DFT results

crystal  symmetry  functional  calculated direct band gap [eV]
FeOCl·2H2O  Cmc21  r2SCAN+rVV10  2.18